Ca4GeN4 in P21/c, Al on Ge's site by r2SCAN with HSE06 band edges → unpaired electrons (charge +2) 1, unpaired electrons (charge +1) 0.00, unpaired electrons (charge 0) 1, unpaired electrons (charge -1) 0.00
Sr3GeO5 in P4/ncc, No. 130, F-on-O substitution (FO), 4c site (0.25, 0.25, 0.21) by r2SCAN with HSE06 band edges → unpaired electrons (charge +1) 0.00, unpaired electrons (charge 0) 1, unpaired electrons (charge -1) 0.00
BaAu2O4 in I41/a, No. 88, Ni-on-Ba substitution (NiBa) by r2SCAN with HSE06 band edges (remark: further charges may be stable) → unpaired electrons (charge 0) 2, unpaired electrons (charge -1) 1
CsAsSe2 in Pbca, Ba on Cs's site by r2SCAN+rVV10 with HSE06 band edges → unpaired electrons (charge +1) 0.00, unpaired electrons (charge 0) 1, unpaired electrons (charge -1) 0.00